First-principles data

Compound; Space group; Functional; Result
cubic Ti₄C₃O; Pm3̄m; GGA-PBEsol; "cell volume 78.03 Å³; number of formula units Z 1; volume per atom 9.754 Å³"
monoclinic Cd₆Te₄SSe; Cm; Stillinger-Weber (force field); "unit cell volume 749.3 Å³; number of formula units Z 2"
BaTa2O6; Pbam; r²SCAN; volume of the unit cell (18 atoms) 249.5 Å³
orthorhombic Mo₂Nb₄Si₃Ge; Imma; r²SCAN; "volume of the unit cell 621.7 Å³; number of atoms in the cell 40"
monoclinic BiIn₂SbTe₄; P2/m; DFT-LDA; cell volume V (Z = 1) 247.3 Å³
cubic Hg₄TeSe₃; P4̄3m; GGA-PBEsol; unit cell volume (8 atoms) 243.1 Å³
orthorhombic platinum nickel silicide (PtNi₅Si₆); Pmm2; HSE12s+SOC; "cell volume V 141.3 Å³; number of atoms in the cell 12"
hexagonal tantalum niobium molybdenum sulfide (TaNb₂MoS₈); P6̄m2; r²SCAN+D3(BJ); "cell volume V 228.8 Å³; number of formula units Z 1"
cubic ThPtSn intermetallic; F4̄3m; r²SCAN; "volume of the conventional unit cell 314.0 Å³; number of formula units Z 4"
trigonal ZrSeS; P3m1; LAK; conventional cell volume (3 atoms) 77.76 Å³
triclinic AlSrH₄Cl; P1̄; r²SCAN; "volume of the unit cell (Z = 2) 262.1 Å³; volume per atom 18.72 Å³"
CuAg5As2S8; C2; GGA-PBEsol; "unit-cell volume 674.3 Å³; number of atoms in the cell 32; volume per atom 21.07 Å³"
monoclinic Pt₂Ni₂GeSi₃; Pm; MACE-MPA-0 (machine-learned potential); "volume of the conventional unit cell 113.6 Å³; number of formula units Z 1"
orthorhombic yttrium ruthenium sulfide (Y₆RuS₄); Cmcm; r²SCAN; unit cell volume (44 atoms) 998.4 Å³
orthorhombic tridymite (silicon dioxide); C222₁; GGA-PBE; unit-cell volume (Z = 8) 377.1 Å³
orthorhombic titanium nickel germanide (TiNiGe); Pnma; BLYP; "unit cell volume 175.9 Å³; number of atoms in the cell 12"
KCaN; P4/nmm; r²SCAN; "unit cell volume 125.0 Å³; number of atoms in the cell 6"
CuPdOSe; Cm; PET-OMat-S (machine-learned potential); unit cell volume (8 atoms) 119.5 Å³
Ge4SnSeTe4; P4mm; DFT-LDA; "unit cell volume 274.0 Å³; number of formula units Z 1; volume per atom 27.40 Å³"
hexagonal LaIr₃Pt₂ intermetallic; P6/mmm; r²SCAN; "unit cell volume 108.4 Å³; number of formula units Z 1"
tetragonal beryllia (BeO); P4₂/mnm; DFT-LDA; "unit cell volume 55.09 Å³; number of formula units Z 4; volume per atom 6.886 Å³"
Cd3HgSTe3; R3m; PET-OMAD-S (machine-learned potential); unit cell volume (hexagonal axes, 24 atoms) 763.2 Å³
KTi2CP; P4mm; GGA-PBEsol; "unit cell volume 107.4 Å³; number of formula units Z 1; volume per atom 21.47 Å³"
monoclinic Sn₂GeSi; Cm; vdW-DF-C09; "conventional cell volume 228.1 Å³; number of formula units Z 2"
orthorhombic SrMgZn₂Ga intermetallic; Imm2; r²SCAN; "unit cell volume 218.9 Å³; number of formula units Z 2"
orthorhombic Ca₂LaIr intermetallic; Pnma; r²SCAN; "volume of the conventional unit cell (Z = 4) 491.8 Å³; volume per atom 30.74 Å³"
Mg5La; P4/mmm; optPBE-vdW; "cell volume 153.1 Å³; number of formula units Z 1; volume per atom 25.52 Å³"
monoclinic zirconium tin selenide (Zr₂SnSe₆); C2/m; BEEF-vdW; "unit cell volume 526.8 Å³; number of formula units Z 2"
cubic SrMg₄Sc intermetallic; F4̄3m; BEEF-vdW; "unit cell volume 649.5 Å³; number of atoms in the cell 24; volume per atom 27.06 Å³"
InAlAsSb; Pmm2; GGA-PBE; "volume of the conventional unit cell 118.6 Å³; number of formula units Z 1"
monoclinic Ba₅Mg₄In₄ intermetallic; C2/m; r²SCAN; "unit cell volume 918.3 Å³; number of atoms in the cell 26; volume per atom 35.32 Å³"
Zn2GeN2; C2/m; r²SCAN; cell volume (80 atoms) 976.8 Å³